Rb2W2O3(O2)4·3H2O (P-1) / r2SCAN / band-gap shift per unit pressure -15.7 meV/GPa / computed slope of E$_{g}$ versus the natural logarithm of volume 0.38 eV / computed V(∂E$_{g}$^dir/∂V) 0.42 eV / inverse volume compressibility 24.3 GPa
monoclinic silver zinc nickel fluoride AgZnNi$_{2}$F$_{8}$ (C2/m, No. 12) / r2SCAN+U / band-gap shift per unit pressure -12.5 meV/GPa / computed slope of E$_{g}$ versus the natural logarithm of volume 1.34 eV / computed V(∂E$_{g}$^dir/∂V) 2.02 eV / normalized volume derivative of the magnetic moment, (V/M)(dM/dV) 0.08 / inverse volume compressibility 107 GPa